Crystal, Symmetry, System, Theory, Volume per atom [A^3/atom]
Mo2Ta, #227, -, MACE-MPA-0 (machine-learned potential), 17
AgLa2Pb, #225, -, r2SCAN+rVV10, 30
Co0.75Mn0.25Si, #198, randomly mixed alloy, r²SCAN, 11
AgAlSe4Si, #82, -, r2SCAN+rVV10, 24